1. Li₂ZrSe₂S [Immm]: r2SCAN shifted to the HSE06 gap RI (long-wavelength limit) 2.84, high-frequency dielectric constant 8.04, real refractive index (589 nm) 3.41, birefringence in the long-wavelength limit 0.404, Δn at 589 nm 0.771, direct absorption onset at α = 1 μm⁻¹ 1.75 eV
2. NaAs (sodium arsenide) [P2₁2₁2₁]: r2SCAN shifted to the HSE06 gap RI (long-wavelength limit) 2.93, high-frequency dielectric constant 8.60, real refractive index (589 nm) 3.56, birefringence in the long-wavelength limit 0.370, Δn at 589 nm 0.351, direct absorption onset at α = 1 μm⁻¹ 1.23 eV
3. Ba3Fe2WO9 [P-3m1]: r2SCAN+U shifted to the HSE06 gap RI (long-wavelength limit) 2.21, high-frequency dielectric constant 4.87, real refractive index (589 nm) 2.29, birefringence in the long-wavelength limit 0.024, Δn at 589 nm 0.031, Abbe number 19
4. BaAg₂SiTeS₃ [P1]: r2SCAN+rVV10 shifted to the HSE06 gap RI (long-wavelength limit) 2.52, high-frequency dielectric constant 6.35, real refractive index (589 nm) 2.71, birefringence in the long-wavelength limit 0.166, Δn at 589 nm 0.227, direct absorption onset at α = 1 μm⁻¹ 2.72 eV
5. RbUSbO6 [Imma]: r2SCAN shifted to the HSE06 gap RI (long-wavelength limit) 1.90, high-frequency dielectric constant 3.62, real refractive index (589 nm) 1.95, birefringence in the long-wavelength limit 0.022, Δn at 589 nm 0.032, Abbe number 23
6. Hg₂AsCl₂ [C2/m]: r2SCAN+rVV10 shifted to the HSE06 gap RI (long-wavelength limit) 2.51, high-frequency dielectric constant 6.31, real refractive index (589 nm) 2.73, birefringence in the long-wavelength limit 0.186, Δn at 589 nm 0.270, direct absorption onset at α = 1 μm⁻¹ 2.79 eV
7. Dy₅V₂O₁₂ (dysprosium vanadium oxide) [P1̄]: r2SCAN+U shifted to the HSE06 gap RI (long-wavelength limit) 2.27, high-frequency dielectric constant 5.14, real refractive index (589 nm) 1.91, birefringence in the long-wavelength limit 0.401, Δn at 589 nm 1.623, direct absorption onset at α = 1 μm⁻¹ 1.77 eV
8. Na₃P₃O₉·6H₂O [P1̄]: r2SCAN+rVV10 shifted to the HSE06 gap RI (long-wavelength limit) 1.47, high-frequency dielectric constant 2.15, real refractive index (589 nm) 1.47, birefringence in the long-wavelength limit 0.017, Δn at 589 nm 0.017, Abbe number 85 [experiment: NaH2PO4(H2O)1 (Pna21): refractive index 1.4852 (at 589 nm, anisotropic crystal); NaPO3(H2O)2 (triclinic): size of the birefringence 0.009 (at 589 nm)]